Calculated properties

We ran DFT-r2SCAN on RaNaBS3 (C2/m) and found that its volume is 24.0 Å³ per atom.